* AgZnInSe3 (silver zinc indium selenide) (P1): PET-OMAD-S (machine-learned potential) conventional cell volume (6 atoms) 153.4 Å³
* InYSe2S (Cm): HSE06+D3 conventional cell volume (Z = 4) 554.8 Å³
* ordered Zr0.6Hf0.4S1.4Se0.6 (P3m1): r²SCAN+D3(BJ) conventional cell volume (15 atoms) 349.7 Å³
* Y2ScPt6Pd3 intermetallic (C2/m): HSEsol conventional cell volume 388.6 Å³, number of atoms in the cell 24
* HfZrSi (hafnium zirconium silicide) (P6_3/mmc): PBEsol conventional cell volume (6 atoms) 108.5 Å³
* TaGe2 (P6222): PET-OMat-S (machine-learned potential) conventional cell volume (9 atoms) 148.2 Å³
* SrCaPd2Al6 intermetallic (Amm2): PET-OMat-S (machine-learned potential) conventional cell volume 411.4 Å³, number of formula units Z 2, volume per atom 20.57 Å³
* V36Au12C25 (vanadium gold carbide) (C2/m): r2SCAN conventional cell volume 1650 Å³, number of formula units Z 2
* LiMg2Cu3 intermetallic (P6_3/mmc): r2SCAN conventional cell volume 173.0 Å³, number of formula units Z 2
* FeNi (R-3m): PBE conventional cell volume (hexagonal axes) 68.29 Å³, number of atoms in the cell 6
* CaSTe4 (Cmcm): MACE-MPA-0 (machine-learned potential) conventional cell volume 892.3 Å³, number of formula units Z 4
* Hf2Ti2MoN5 (hafnium titanium molybdenum nitride) (I4mm): PBEsol conventional cell volume (Z = 2) 206.9 Å³